DFT results

Sc3As2S in P-3m1 / PET-MAD-S 1.6 (machine-learned potential) / conventional cell volume (6 atoms) 117.5 Å³
stannite-type Cu2HgSiTe4 / PBE / conventional cell volume (Z = 2) 463.1 Å³
Ga2 Se1 Te2 in R-3m / rVV10 / conventional cell volume (hexagonal axes, Z = 3) 395.6 Å³
B1 In2 N5 Sc2 in R3m / MACE-MPA-0 (machine-learned potential) / conventional cell volume (hexagonal axes, Z = 3) 333.0 Å³
NaMgVO4 in Cmcm / PET-OMAD-S (machine-learned potential) / conventional cell volume (28 atoms) 333.0 Å³
B2 Ga2 In3 P7 in R3m / PET-OMat-S (machine-learned potential) / conventional cell volume (hexagonal axes, 42 atoms) 857.0 Å³
InGaSb2 in Cm / r2SCAN+D4 / conventional cell volume 504.9 Å³ / number of formula units Z 4
GeF4 in C2/c / r2SCAN+D3(BJ) (remark: doubtful) / conventional cell volume 278.8 Å³ / number of atoms in the cell 20
orthorhombic dinickel silicide / HSE06 / conventional cell volume (12 atoms) 128.1 Å³ / volume per atom 10.67 Å³
Be2 Pb5 S5 Se2 in Cm / r²SCAN / conventional cell volume (28 atoms) 747.1 Å³
Al1 Pt6 Sc1 in P4/mmm / PBEsol / conventional cell volume (8 atoms) 119.9 Å³
Au2Cu3 in I4/mmm / SevenNet-0 (machine-learned potential) / conventional cell volume (10 atoms) 144.5 Å³
Au4 Ba4 Bi1 Sb3 in P-43m / LDA / conventional cell volume 368.0 Å³ / number of atoms in the cell 12
BaLaAl in Imm2 / r²SCAN / conventional cell volume (12 atoms) 480.8 Å³
Ag2 Cu1 P1 S4 in Fmm2 / HSE06 / conventional cell volume 653.0 Å³ / number of formula units Z 4
Cu3VSe4 (copper vanadium selenide) in P-43m / PBE / conventional cell volume (8 atoms) 180.2 Å³
rock salt germanium selenide in Fm-3m / PET-MAD-S 1.6 (machine-learned potential) / conventional cell volume (Z = 4) 179.3 Å³
Br1 Se2 U1 in Cmcm / r2SCAN+rVV10 / conventional cell volume 426.6 Å³ / number of atoms in the cell 16 / volume per atom 26.66 Å³
Au6 Mg2 Pd1 in C2/m / PET-OMat-S (machine-learned potential) / conventional cell volume (18 atoms) 314.1 Å³
C2H9N5S7 in P-1 / rVV10 / conventional cell volume (46 atoms) 613.3 Å³ / volume per atom 13.33 Å³
Mo1 Sn2 in P6222 / r²SCAN / conventional cell volume (18 atoms) 374.8 Å³
Cd2ZnSSe2 in Cmc21 / PBEsol / conventional cell volume 595.6 Å³ / number of formula units Z 4
As1 Ba2 Ca1 N1 in P4/mmm / B1WC / conventional cell volume 138.1 Å³ / number of formula units Z 1
Cs1 I2 Tl1 in P4/mmm / r2SCAN+rVV10 / conventional cell volume 166.1 Å³ / number of atoms in the cell 4 / volume per atom 41.53 Å³
C1 Ru1 Ti1 V1 in P-3m1 / r²SCAN / conventional cell volume 95.36 Å³ / number of atoms in the cell 8 / volume per atom 11.92 Å³
Ba2 O6 Pb1 Sn1 in P4/mmm / PBE / conventional cell volume 156.4 Å³ / number of formula units Z 1 / volume per atom 15.64 Å³
Al1 As1 Ga2 P2 in P3m1 / PBE / conventional cell volume (Z = 1) 130.6 Å³
Co2 Ir1 Nb1 in Amm2 / PBEsol / conventional cell volume (16 atoms) 203.5 Å³
Hf1 O8 Ti3 in Cm / PBEsol / conventional cell volume 301.4 Å³ / number of formula units Z 2
Ag1 Br7 Rb2 in I4/mmm / PBEsol / conventional cell volume (Z = 2) 683.0 Å³
Mg5 S4 Se1 in I-4m2 / PBEsol / conventional cell volume 464.3 Å³ / number of formula units Z 2
Cs3BiS4 in Pnma / r2SCAN+rVV10 / conventional cell volume (32 atoms) 1116 Å³ / volume per atom 34.86 Å³